compound, space group, case, method, remark, maximum zone-center phonon frequency (no LO-TO splitting) [cm^-1]
L12-ordered AgCu3, -, -, r2SCAN, without LO-TO splitting, 224
Ni1 Ta1, Pm-3m, -, EAM (force field), without LO-TO splitting, 225
Cu2 Ga1 S4 Y1, I-4, with the lattice vectors of Cu2InGaS4, PBEsol, without LO-TO splitting, 366
Hf1 Ru3 Zr2, P4/mmm, -3% uniaxial strain parallel to [001], r2SCAN, without LO-TO splitting, 279
Cs3In2Cl9, R-3c, -, r2SCAN+rVV10, without LO-TO splitting, 303
Co2 Pb2 Sr1, I4/mmm, -, HSE06, without LO-TO splitting, 224
Ac1 Lu1 Na2 Se4, P2/m, -, PBEsol, without LO-TO splitting, 178
O6 Rh1 Sr1 Y2, P21/c, -, r2SCAN, without LO-TO splitting, 664
C1 Mg1 N2, P63/mmc, -, r2SCAN, without LO-TO splitting, 2286
ordered Ta0.75Nb0.25Se2, R-3m, -, rVV10, without LO-TO splitting, 267
Cd1 Cl3 Fr1, Pm-3m, +0.75% shear deformation between [110] and [001], r2SCAN, without LO-TO splitting, 221
Al4 Cu3 Ru1, P4/mmm, -, r2SCAN, without LO-TO splitting, 420
P2 Ru2 Y1, I4/mmm, +3.38% shear deformation between [100] and [001], PET-OMat-S (machine-learned potential), without LO-TO splitting, 407
AlAsSnSe, P3m1, -, r2SCAN+D3(BJ), without LO-TO splitting, 369
ordered In2.5Ga0.5S4, I-4, -1% uniaxial strain parallel to [110], PET-OMAD-S (machine-learned potential), without LO-TO splitting, 325
Al1 Ba2 Li1 S4, P21/m, -, r2SCAN+rVV10, without LO-TO splitting, 471